Calculated properties

trigonal Tl$_{2}$Sb$_{2}$S [P31m]; r²SCAN+rVV10; unit cell volume (15 atoms) 475.2 Å³
cubic beryllium peroxide [Pa$\bar{3}$]; HSE; unit cell volume (Z = 4) 77.49 Å³
rhombohedral PtAl [R$\bar{3}$m]; GGA-PBEsol; unit cell volume (hexagonal axes, Z = 3) 88.00 Å³
Ag2CdSiSe3S [Cm]; HSEsol; unit cell volume 384.3 Å³; number of formula units Z 2
tetragonal AuNiSn$_{4}$ [P4/mmm]; HSE; unit cell volume (Z = 1) 135.7 Å³
trigonal stannous chloride [P$\bar{3}$m1]; vdW-DF-cx; unit cell volume (3 atoms) 85.70 Å³
rhombohedral ordered YP$_{0.8}$Sb$_{0.2}$ [R$\bar{3}$m]; PET-OMat-S (machine-learned potential); unit cell volume (hexagonal axes) 720.8 Å³; number of atoms in the cell 30; volume per atom 24.03 Å³
orthorhombic HfTaGa [Ima2]; GGA-PBEsol; unit cell volume 211.7 Å³; number of atoms in the cell 12
monoclinic ordered Ta$_{1.6}$Nb$_{0.4}$B [C2/m]; r²SCAN+rVV10; unit cell volume 433.5 Å³; number of atoms in the cell 30; volume per atom 14.45 Å³
monoclinic Mg$_{3}$Pd$_{7}$As$_{4}$ [C2/m]; r²SCAN; unit cell volume (28 atoms) 465.4 Å³
rhombohedral Ti$_{2}$V$_{3}$Cu [R$\bar{3}$m]; SevenNet-0 (machine-learned potential); unit cell volume (hexagonal axes, 18 atoms) 261.4 Å³
Mg2Sc2Pd [I4/mmm]; HSE; unit cell volume 213.3 Å³; number of formula units Z 2